{"formula": "NaSr₂Cd₆", "sg": "I4₁/amd", "xc": "r²SCAN", "total magnetic moment [μB per formula unit]": 0.00}
{"formula": "RaLa₂Cr₂TiO₉", "sg": "Cmmm", "xc": "r2SCAN+U", "total magnetic moment per formula unit [μB]": 0.00}
{"formula": "LiGaPaCl₆", "sg": "P-31c", "xc": "r2SCAN+rVV10", "net moment per formula unit [μB]": 1.00}
{"formula": "KNa3H4", "sg": "Pm-3m", "xc": "HSE06+D3", "total magnetic moment [μB/formula unit]": 0.00}
{"formula": "K2Fe3F8", "sg": "R-3", "xc": "r2SCAN+U+rVV10", "remark": "the magnetic order is undecided", "magnetic moment [μB per formula unit]": 12.00}
{"formula": "Ca₂NI", "sg": "R-3m", "xc": "r2SCAN+rVV10", "magnetic moment [μB/formula unit]": 0.00}
{"formula": "RbZrRh₅As₂", "sg": "P4/mmm", "xc": "GGA-PBE", "total spin moment per formula unit [μB]": 0.00}
{"formula": "FePd2Ni3", "sg": "P4mm", "xc": "GGA-PBEsol", "remark": "another spin order may be lower", "net moment [μB/formula unit]": 5.35}
{"formula": "K₂V₂H₃FCl₄", "sg": "Fmmm", "xc": "GGA-PBEsol", "remark": "another spin order may be lower", "net moment per formula unit [μB]": 4.00}
{"formula": "Hf₈NiCo₃", "sg": "P4/mmm", "xc": "r²SCAN", "remark": "another spin order may be lower", "magnetic moment per formula unit [μB]": 3.63}
{"formula": "vacancy-ordered double perovskite cesium tin(IV) iodide", "xc": "r2SCAN+rVV10", "magnetic moment [μB/formula unit]": 0.00}
{"formula": "Sc₈Co₆GaGe", "sg": "I4/mmm", "xc": "r²SCAN", "remark": "another spin order may be lower", "total magnetic moment [μB/formula unit]": 2.58}
{"formula": "Pd6PtZn", "sg": "Fm-3m", "xc": "r²SCAN", "net moment per formula unit [μB]": 0.00}
{"formula": "Mg₂Ru₃Ir₂Si₃", "sg": "R-3m", "xc": "r²SCAN", "magnetic moment [μB per formula unit]": 0.00}
{"formula": "ZnAl₄As₄Te", "sg": "Cmc2₁", "xc": "r²SCAN", "magnetic moment [μB per formula unit]": 0.00}
{"formula": "Tc4Os4CN", "sg": "P-6m2", "xc": "r²SCAN", "net moment per formula unit [μB]": 0.00}